{"compound": "SbAlCl6", "space_group": "#12", "method": "r2SCAN+D3(BJ)", "heat of formation [eV/atom]": -1.4}
{"compound": "ZrGe2O6", "space_group": "P42/mnm", "method": "r2SCAN meta-GGA", "volume per atom [A^3/atom]": 10}
{"compound": "MnGaIO6", "space_group": "P-31c", "method": "r2SCAN meta-GGA", "volume per atom [A^3/atom]": 11}
{"compound": "Zr2Ti5Co2Pd", "space_group": "#127", "method": "r2SCAN meta-GGA", "heat of formation [eV/atom]": -0.3}
{"compound": "MgRh2Si(001) surface", "space_group": "#63", "system": "thickness t = 14.0 Å", "method": "r2SCAN meta-GGA", "electronic DOS in a window of about ±0.2 eV centered on the Fermi energy [states/eV per atom]": 0.453}
{"compound": "Sr2AuRhO6", "space_group": "#12", "method": "PBEsol+U", "remark": "without LO-TO splitting", "highest Γ-point phonon frequency [1/cm]": 677}
{"compound": "B1 SrO", "method": "optB86b-vdW", "effective isotropic shear modulus μ [GPa]": 59.0, "isotropic modulus of elasticity E [GPa]": 146, "isotropic transverse contraction ratio": 0.235, "C11 [GPa]": 183, "C12 [GPa]": 45.9, "C13 [GPa]": 45.9, "measured": "shear modulus = 59 GPa (cubic, 293 K, polycrystal average from single-crystal data), Young's modulus = 143 GPa (cubic, 293 K, polycrystal average from single-crystal data), Poisson's ratio = 0.21 (cubic, polycrystal, 293 K), C11 = 170 GPa (298 K), C12 = 47 GPa"}
{"compound": "La2BiCuS5", "space_group": "Pnma", "method": "r2SCAN meta-GGA", "volume per atom [A^3/atom]": 23}
{"compound": "CrO3", "space_group": "Amm2", "method": "r2SCAN+rVV10", "Cr 3d electron count per atom (filled states)": 3.9, "occupied Cr 3d band center relative to the valence band maximum [eV]": -3.97, "O 2p electron count per atom (filled states)": 4.5, "occupied O 2p band center relative to the valence band maximum [eV]": -2.58}
{"compound": "Nb4Rh5Zn", "space_group": "#123", "method": "r2SCAN meta-GGA", "G [GPa]": 80.8, "Young modulus [GPa]": 217, "Poisson's ratio σ": 0.34, "density [g/cm3]": 10.4, "bulk modulus under hydrostatic loading [GPa]": 226, "AU": 0.55}
{"compound": "Sn2Ge3SiN8", "space_group": "Imm2", "system": "neutral N vacancy (next to 2 Ge and 2 Sn), 28-atom cell, from the pure elements", "method": "HSE06 hybrid DFT", "remark": "doubtful: it includes the strain energy of another functional's geometry", "defect formation enthalpy ΔHf [eV]": 2.0}
{"compound": "RbSmCdSe3", "space_group": "#63", "method": "r2SCAN+rVV10", "me* [m₀]": 0.33}
{"compound": "Fe2GeP", "space_group": "P21/c", "method": "r2SCAN meta-GGA", "magnetization M [μB/atom]": 0.0}
{"compound": "RuIrGa2", "space_group": "#123", "method": "r2SCAN meta-GGA", "shortest Ir–Ga distance [angstrom]": 2.60, "shortest Ru–Ga distance [angstrom]": 2.60}
{"compound": "AlInGaBSb2As2", "space_group": "#6", "method": "r2SCAN meta-GGA", "avg. NN distance (As) [angstrom]": 2.148, "avg. NN distance (Sb) [angstrom]": 2.494}
{"compound": "Na3In2GaO6", "space_group": "#12", "method": "r2SCAN meta-GGA", "electron effective mass along [010] [m₀]": 0.29, "electron m* (∥ a) [m₀]": 0.29, "me* (⊥ ab) [m₀]": 0.38}
{"compound": "Ca3NiAl3Si2", "space_group": "P-62m", "system": "(10-10) surface, 17.7 Å film", "method": "r2SCAN meta-GGA", "electronic DOS in a window of about ±0.2 eV centered on the Fermi energy [states/eV per atom]": 0.534}
{"compound": "Sr4AgSn", "space_group": "#15", "system": "119Sn Mössbauer spectrum", "method": "r2SCAN meta-GGA", "δIS (Sn, rel. to CaSnO3 or SnO2) [mm/s]": 1.94, "Sn quadrupole splitting [mm/s]": -0.63, "electric field gradient Vzz at Sn [×10²¹ V/m²]": 7.63, "electric field gradient asymmetry η at the tin nucleus": 0.02}
{"compound": "ZrSn2O6", "space_group": "P-31m", "method": "r2SCAN meta-GGA", "lowest zone-center optical phonon frequency (negative if imaginary) [1/cm]": 106.2, "directionally averaged lattice thermal conductivity κL at 300 K [W m-1 K-1]": 17.60, "lattice thermal conductivity κ⊥ (normal to c) at 300 K [W m-1 K-1]": 18.19, "κL along the c axis at 300 K [W m-1 K-1]": 16.42, "average lattice thermal conductivity of the isotopically pure crystal at 300 K [W m-1 K-1]": 18.10}
{"compound": "Fm-3m PbS(100)/I4mm Pb2ZrTiO6(110) [perovskite (100)] heterojunction", "method": "r2SCAN+rVV10 with HSE06 band edges", "valence band offset Ev(film) − Ev(substrate) [eV]": 1.83}
{"compound": "Hf3Pt12Al", "space_group": "P4/mmm", "method": "r2SCAN meta-GGA", "imaginary part of the dielectric constant due to interband transitions at 0.5 eV": 22, "imaginary part of the dielectric constant due to interband transitions at 0.75 eV": 17, "imaginary part of the dielectric constant due to interband transitions at 1 eV": 16, "imaginary part of the dielectric constant due to interband transitions at 1.25 eV": 19, "imaginary part of the dielectric constant due to interband transitions at 1.5 eV": 22, "imaginary part of the dielectric constant due to interband transitions at 2 eV": 39}
{"compound": "La3YO6", "space_group": "#156", "method": "r2SCAN meta-GGA", "heat of formation [eV/atom]": -3.7}
{"compound": "LaPdGa2Si", "space_group": "I4mm", "method": "PET-OMat-S (machine-learned potential)", "lowest zone-center optical phonon frequency (negative if imaginary) [1/cm]": 92.10}
{"compound": "Ag2CuAsO4", "space_group": "#1", "system": "substitutional magnesium on the copper site (Mg_Cu), in the growth environment that most promotes this defect", "method": "r2SCAN with HSE06 band edges", "remark": "further charges may be stable", "ΔEf(q = 0) with the Fermi energy at the VBM [eV]": 1.00}